First-principles data

r2SCAN meta-GGA run on CuPdZn2 (Pmmn, no. 59) finished: hull distance = 21 meV/atom, cohesive energy per atom = 3.07 eV/atom, D(EF) = 0.31 per eV per atom, bare Sommerfeld coefficient = 2.96 mJ/(mol K²), calculated density = 9.40 g/cc
r²SCAN, harmonic, at constant volume run on NSc2Zn (Cmcm, no. 63), element: Zn finished: harmonic heat capacity CV at 298 K (r2SCAN) = 85.2 J/(mol K)
r2SCAN meta-GGA run on YBiO3 (C2/c) finished: vibrational entropy S_vib at T = 50 K = 15.5 J/(mol K), vibrational entropy S_vib at T = 100 K = 42.0 J/(mol K), vibrational entropy S_vib at T = 200 K = 90.0 J/(mol K), vibrational entropy S_vib at T = 298 K = 128.0 J/(mol K), vibrational entropy S_vib at T = 600 K = 206.5 J/(mol K), vibrational entropy S_vib at T = 1000 K = 268.5 J/(mol K)
r2SCAN meta-GGA run on CSc3Zn (Pm-3m, no. 221) finished: hull distance = 9 meV/atom, cohesive energy per atom = 4.75 eV/atom, D(EF) = 0.59 per eV per atom, bare Sommerfeld coefficient = 6.95 mJ/(mol K²), calculated density = 3.89 g/cc
r²SCAN+rVV10 run on HfNb2Te6 (C2/m, no. 12) finished: hull distance = 67 meV/atom, cohesive energy per atom = 4.54 eV/atom, D(EF) = 0.26 per eV per atom, bare Sommerfeld coefficient = 5.49 mJ/(mol K²), calculated density = 7.45 g/cc, ΔHf (incl. SOC) = -0.622 eV/atom
harmonic phonons (r²SCAN+U, with PBEsol+U's Born charges) run on Li5Mn7O16 (P2/m) finished: first phononic bandgap edge ratio f_upper/f_lower from r2SCAN+U (1 when there is no gap) = 1, zero-point energy (r2SCAN+U) = 80.0 meV/atom, S_vib (298 K, r2SCAN+U) = 375 J/(mol K), r2SCAN+U harmonic constant-volume heat capacity at 298 K = 487 J/(mol K)
r2SCAN meta-GGA run on Ta2NbRh (P4/mmm) finished: hull distance = 67 meV/atom, cohesive energy per atom = 7.23 eV/atom, D(EF) = 0.82 per eV per atom, bare Sommerfeld coefficient = 7.72 mJ/(mol K²), calculated density = 13.71 g/cc, ΔHf (incl. SOC) = -0.288 eV/atom
GGA-PBEsol run on RhTi2 (I4/mmm, no. 139) finished: lowest Γ-point phonon frequency excluding acoustic modes (imaginary reported as negative) = 179.1 cm-1, average linear thermal expansion coefficient at room temperature = 8.242 ppm/°C, Grüneisen parameter at room temperature = 1.681, heat capacity at room temperature under constant pressure = 70.26 J/(mol K), S(298.15 K) = 82.08 J/(mol K)
r²SCAN, harmonic, at constant volume run on Ag2F4Li3 (R-3m, no. 166) finished: harmonic heat capacity CV at 298 K (r2SCAN) = 194.4 J/(mol K)
r2SCAN meta-GGA run on AgAl5Ga2 (I4/mmm, no. 139) finished: hull distance = 82 meV/atom, cohesive energy per atom = 3.24 eV/atom, D(EF) = 0.30 per eV per atom, bare Sommerfeld coefficient = 5.60 mJ/(mol K²), calculated density = 4.86 g/cc
r2SCAN meta-GGA run on Sc2Pd5Ge (Pbam) finished: hull distance = 57 meV/atom, cohesive energy per atom = 4.87 eV/atom, D(EF) = 0.58 per eV per atom, bare Sommerfeld coefficient = 10.88 mJ/(mol K²), calculated density = 9.08 g/cc
r2SCAN meta-GGA run on Au2GaMg3 (Immm, no. 71) finished: hull distance = 52 meV/atom, cohesive energy per atom = 2.90 eV/atom, D(EF) = 0.30 per eV per atom, bare Sommerfeld coefficient = 4.20 mJ/(mol K²), calculated density = 7.82 g/cc, ΔHf (incl. SOC) = -0.439 eV/atom
r2SCAN meta-GGA run on Y6AsN2S2 (C2/m) finished: hull distance = 87 meV/atom, cohesive energy per atom = 5.71 eV/atom, D(EF) = 0.38 per eV per atom, bare Sommerfeld coefficient = 9.9 mJ/(mol K²), calculated density = 5.17 g/cc
r2SCAN meta-GGA run on La2Zn17 (R-3m) finished: hull distance = 0.0 meV/atom, cohesive energy per atom = 2.03 eV/atom, D(EF) = 0.21 per eV per atom, bare Sommerfeld coefficient = 9.5 mJ/(mol K²), calculated density = 7.46 g/cc
GGA-PBEsol run on delafossite CoO2Pt finished: S(298.15 K) = 67.68 J/(mol K)
r2SCAN meta-GGA run on BDy5Si3 (P63/mcm, no. 193) finished: hull distance = 163 meV/atom, D(EF) = 0.74 per eV per atom, bare Sommerfeld coefficient = 15.66 mJ/(mol K²), calculated density = 7.54 g/cc